compound, symmetry, theory, result
trigonal AlAsIn3N3, P3m1, DFT-r2SCAN, unit cell volume (16 atoms) 273.2 Å³
trigonal BInNSb, P3m1, PET-MAD-S 1.6 (machine-learned potential), conventional cell volume (Z = 1) 69.49 Å³; volume per atom 17.37 Å³
2H-niobium disulphide, P63/mmc, rev-vdW-DF2, conventional cell volume 112.8 Å³; number of formula units Z 2
cubic antiperovskite Mg3NSb, -, DFT-r2SCAN, unit cell volume 81.60 Å³; number of atoms in the cell 5
brannerite-type CdV2O6, C2/m, r²SCAN+U, unit cell volume (18 atoms) 214.4 Å³
RuNiGeSi, P21, SevenNet-l3i5 (machine-learned potential), volume of the conventional unit cell (Z = 2) 104.7 Å³
CaC2-II, C2/c, DFT-r2SCAN, volume of the unit cell (12 atoms) 193.6 Å³; volume per atom 16.13 Å³
orthorhombic MgSeTe4Zn4, Imm2, MACE-MPA-0 (machine-learned potential), cell volume V 586.6 Å³; number of formula units Z 2
Mg14Pt16Tl3, P4/mmm, DFT-r2SCAN, cell volume V 556.1 Å³; number of atoms in the cell 33
orthorhombic Au2GaSn2, Cmc21, r²SCAN+rVV10, unit-cell volume (20 atoms) 472.6 Å³
tetragonal Al4CoNiRu2, I4/mmm, DFT-PBEsol, cell volume V 198.6 Å³; number of atoms in the cell 16
monoclinic S5Te4, C2, r²SCAN+rVV10, volume of the unit cell 509.6 Å³; number of formula units Z 2